formula; space group; case; method; result
MgZn3Se4; Pm, no. 6; -; r²SCAN+D3(BJ)-ATM; formation energy -1.0 eV per atom
Sr2ZnAs; Amm2, no. 38; -; r²SCAN+rVV10; resistivity times mean free path along worst axis 170 ×10⁻¹⁶ Ω m²
tetrarooseveltite (bismuth arsenate); -; -; AMSET without the carriers' screening of phonons (r²SCAN's bands fitted to HSE06's, with spin-orbit coupling); "share of polar phonons in the pure crystal's scattering of electrons at 900 K 96 %; ratio of the best axis's peak power factor with electrons at 900 K by AMSET to the worst axis's at that doping 2.2; peak power factor with electrons at 900 K by AMSET along the best axis 6.1 μW/(cm K²); conductivity with 10¹⁹ electrons per cm³ at 900 K by AMSET 4 S/cm; mobility with 10¹⁹ electrons per cm³ at 900 K by AMSET 2 cm²/(V s)"
C14H14Br2N6O; P-1, no. 2; -; r²SCAN+rVV10; "electron mass (at 4° from b) 8.1 m_e; electron mass (at 11° from the normal to the bc plane) 17 m_e"
BaSnTe2; P2_1/c, no. 14; -; r²SCAN+rVV10; "rms displacement along one axis at 298 K (Ba) 0.141 Å; rms displacement along one axis at 298 K (Sn) 0.158 Å; rms displacement along one axis at 298 K (Te) 0.143 Å"
Au2CuSn4; C2/m, no. 12; -; DFT-PBEsol; density of states within about 0.2 eV of the Fermi level 0.329 states/eV per atom
junction between In0.8125Ga0.1875As0.1875P0.6875Sb0.125 and AlP1−xSbx (x = 0.5625) grown on InP(001); -; -; HSE06 + SOC; "hole barrier from the first layer into the second -0.002 eV; calculated first layer's gap 0.899 eV; calculated second layer's gap 1.367 eV"
Mg3Pt; P6_3cm, no. 185; -; DFT-r2SCAN; calculated band gap with spin-orbit coupling 0.00 eV
half-Heusler NbCoGe; -; -; DFT-r2SCAN; "electron Frohlich coupling 0.296; electron polaron binding 13 meV; electron polaron mass 1.3 m_e; mean longitudinal polar phonon 43 meV"
Ti3GaB8; P6/mmm; -; DFT-r2SCAN; "density 4.82 g/cm³; energy above competing phases 191 meV/atom; cohesive energy 6.18 eV/atom; states at Fermi level 0.20 per eV per atom"
K2TlGa3F12; R-3m, no. 166; -; DFT-r2SCAN; "mean Bader charge (K) 0.93 e; mean Bader charge (Tl) 0.90 e; mean Bader charge (Ga) 2.20 e; mean Bader charge (F) -0.78 e"
RhAl2; I4/mmm, no. 139; -; DFT-r2SCAN; "field gradient Vzz (Rh) -3.73 ×10²¹ V/m²; field gradient's asymmetry (Rh) 0.00; field gradient Vzz (Al) -1.13 ×10²¹ V/m²; field gradient's asymmetry (Al) 0.00; quadrupole coupling size (Al) 3.99 MHz; highest NQR line (Al) 1.20 MHz"
CaC18; P-62m, no. 189; -; r²SCAN+rVV10; "colour CIELAB (L*) 55; colour CIELAB (a*) 14; colour CIELAB (b*) 19; colour CIELAB (C*) 23"
Zn4Te3Se; P-43m, no. 215; -; r²SCAN+rVV10; "mean Bader charge (Zn) 0.65 e; mean Bader charge (Te) -0.60 e; mean Bader charge (Se) -0.82 e"
C; Fd-3m; Mg on C's site next to a vacancy of C; DFT-HSE06; "binding energy (positive if they attract) (Fermi level at the valence band's top) 6.90 eV; binding energy (positive if they attract) (Fermi level at mid-gap) 8.24 eV; binding energy (positive if they attract) (between neutral defects) 8.89 eV"
SrCaSi; Pnma, no. 62; at 600 K; DFT-r2SCAN; "lattice thermal conductivity (a) 1.2 W/(m K); lattice thermal conductivity (b) 1.3 W/(m K); lattice thermal conductivity (c) 1.3 W/(m K)"